Calculations on Pb2H2O2ClBr [P3m1, No. 156] with SCAN0 yield a calculated minimum vertical band gap of 5.140 eV.